Computed values

a-SiBC:H (15 at.% Si, 10 at.% B, 43 at.% C and 32 at.% H, 2.327 g/cc) by r2SCAN+rVV10 (remark: a learned potential made the glass) => pressure (p) 7.2 GPa